According to r2SCAN+D3(BJ)-ATM, Li₂H₄O₂BrI (Pmm2, #25) has a unit cell volume (Z = 1) of 139.0 Å³.
According to PET-OMat-S (machine-learned potential), YScB₂O₆ (R3̄, #148) has a unit cell volume (hexagonal axes) of 334.8 Å³, a number of atoms in the cell of 30 and a volume per atom of 11.16 Å³.
At the PBE+D3(BJ) level, Sn₃ZnO₄ (Pmm2, #25) shows a unit cell volume (Z = 1) of 139.3 Å³.
At the hybrid DFT (HSE06) level, SrSn₂P₂ (P3̄m1, #164) shows a cell volume V (5 atoms) of 138.7 Å³.
At the SevenNet-0 (machine-learned potential) level, NiCuAl₂ (Cm, #8) shows a unit-cell volume (Z = 2) of 102.5 Å³.
At the GFN1-xTB (tight binding) level, CoNi3Si8 (Pmmm) shows a conventional cell volume of 174.5 Å³, a number of formula units Z of 1 and a volume per atom of 14.55 Å³.
At the r2SCAN+rVV10 level, La₃CdO (Imma, #74) shows a volume of the conventional unit cell of 517.6 Å³ and a number of atoms in the cell of 20.
According to PET-OMAD-S (machine-learned potential), TiO₂ (titanium dioxide) (P4₂/nmc, #137) has a unit cell volume of 57.82 Å³ and a number of formula units Z of 2.
At the DFT (PBEsol) level, PuRu (Pm3̄m, #221) (remark: doubtful) shows a unit cell volume of 36.66 Å³ and a number of formula units Z of 1.
At the hybrid DFT (HSE06) level, SrCu₇Mn₄GaGe₃Se₁₆ (P1, #1) shows a cell volume of 759.0 Å³ and a number of formula units Z of 1.
At the r2SCANh level, In₁₅IrSi₈O₄₀ (P2, #3) shows a volume of the unit cell of 899.2 Å³ and a number of atoms in the cell of 64.
According to DFT (PBEsol), ZnO (zinc oxide) (I4/m, #87) has a unit cell volume of 223.8 Å³ and a number of formula units Z of 8.
According to EAM (force field), NiAg₈ (I4/mmm, #139) has a unit cell volume of 297.9 Å³ and a number of atoms in the cell of 18.
At the PET-OMat-S+D3(BJ) (machine-learned potential) level, AgGaGeSeS3 (P1) shows a cell volume V (Z = 1) of 159.8 Å³ and a volume per atom of 22.83 Å³.
At the DFT (r2SCAN) level, ScRuGa (P6̄2m, #189) shows a cell volume V of 145.9 Å³, a number of formula units Z of 3 and a volume per atom of 16.21 Å³.
According to r2SCAN+rVV10, LaScO₃ (lanthanum scandate) (P2₁/m, #11) has a volume of the unit cell of 156.9 Å³, a number of formula units Z of 2 and a volume per atom of 15.69 Å³.